- Mg4IrPtSi2 in P-6m2: r²SCAN convex hull distance ΔE_hull 0.0 meV atom⁻¹, cohesive energy per atom 4.29 eV atom⁻¹, D(E_F) 0.16 per eV per atom, bare electronic specific heat coefficient γ 2.96 mJ/(mol K²), mass density 6.71 g/cm3, DFT+SOC formation energy -0.664 eV atom⁻¹
- Mg7Pd2Ag in P3m1: r²SCAN convex hull distance ΔE_hull 98 meV atom⁻¹, cohesive energy per atom 2.58 eV atom⁻¹, D(E_F) 0.37 per eV per atom, bare electronic specific heat coefficient γ 8.8 mJ/(mol K²), mass density 4.03 g/cm3
- Y4SbAs2 in Cmcm: r2SCAN+rVV10 convex hull distance ΔE_hull 41 meV atom⁻¹, cohesive energy per atom 5.19 eV atom⁻¹, D(E_F) 0.55 per eV per atom, bare electronic specific heat coefficient γ 9.10 mJ/(mol K²), mass density 5.51 g/cm3, DFT+SOC formation energy -1.432 eV atom⁻¹
- amorphous Zr-Ba-O-N (cation ratio Zr:Ba = 75:25, N/(N+O) = 0.13): r2SCAN+rVV10 (remark: a learned potential made the glass) S_vib(300 K) 2.65 k_B per atom, zero-point energy (ZPE) 62.1 meV atom⁻¹
- CaSc2Pt3 in P4/mmm: r²SCAN convex hull distance ΔE_hull 0.0 meV atom⁻¹, cohesive energy per atom 5.75 eV atom⁻¹, D(E_F) 0.50 per eV per atom, bare electronic specific heat coefficient γ 7.08 mJ/(mol K²), mass density 10.52 g/cm3, DFT+SOC formation energy -1.180 eV atom⁻¹
- LuCu2O4 in I41/a: PBEsol+DMFT γ 20.993 mJ/(mol K²)
- TiNbCo4 in Pmma: PBEsol+DMFT γ 37.584 mJ/(mol K²)
- RuSn2 in I4/mcm: PBEsol+DMFT γ 5.250 mJ/(mol K²)